| Compound | Symmetry | Case | Theory | Remark | Result |
|---|---|---|---|---|---|
| CaYS2 | P63/mmc | (11-20) surface, 9.7 Å film | DFT (LDA) | - | density of states within about 0.2 eV of the Fermi level 0.578 states/eV per atom |
| Cu2Si | P-62m | on the lattice of Pd2Si | r²SCAN+rVV10 | - | density of states within about 0.2 eV of the Fermi level 0.407 states/eV per atom |
| RhGe$_{2}$ | Pnnm, No. 58 | - | optPBE-vdW | - | density of states within about 0.2 eV of the Fermi level 0.408 states/eV per atom |
| Zr2VRh | P4/mmm | on the lattice of Ta2VRh | DFT-PBEsol | - | density of states within about 0.2 eV of the Fermi level 1.050 states/eV per atom; mean Fermi velocity 3.525 10⁵ m/s |
| trinickel boride | R$\bar{3}$c, No. 167 | - | DFT-HSE06 | - | density of states within about 0.2 eV of the Fermi level 0.267 states/eV per atom; shear modulus (Hill average) 52.79 GPa; Young's modulus (Hill average) 145.9 GPa; elastic constant C11 278.1 GPa; elastic constant C12 194.4 GPa; elastic constant C13 161.3 GPa |
| Sc$_{4}$P$_{3}$S | Cmmm, No. 65 | (100) in-plane biaxial strain of +1.6%, no out-of-plane cell relaxation | vdW-DF-C09 | - | density of states within about 0.2 eV of the Fermi level 0.221 states/eV per atom; energy relative to the unstrained cell 7.310 meV/atom; mean in-plane stress, positive in tension 3.849 GPa |
| NiGe | P213 | - | SCAN | - | density of states within about 0.2 eV of the Fermi level 0.384 states/eV per atom |
| BaSbAs | Amm2, No. 38 | at a pressure of 3 GPa | rMS-RPBEl | doubtful | density of states within about 0.2 eV of the Fermi level 0.277 states/eV per atom |
| Ti$_{4}$Mo$_{3}$Cu | Pmmm, No. 47 | - | DFT-HSE06 | - | density of states within about 0.2 eV of the Fermi level 0.828 states/eV per atom |
| SrCa$_{2}$LaNi | P4/mmm, No. 123 | under biaxial strain of -1.5% in the (100) plane | r²SCAN+rVV10 | - | density of states within about 0.2 eV of the Fermi level 0.713 states/eV per atom |
| CrMoNi$_{8}$ | P4/m, No. 83 | - | DFT-r2SCAN | - | density of states within about 0.2 eV of the Fermi level 1.110 states/eV per atom |
| V$_{5}$Ru | Cmmm, No. 65 | under biaxial strain of -1.5% in the (100) plane | DFT-HSE06 | - | density of states within about 0.2 eV of the Fermi level 0.643 states/eV per atom; energy relative to the unstrained cell 5.766 meV/atom; mean in-plane stress, positive in tension -5.123 GPa |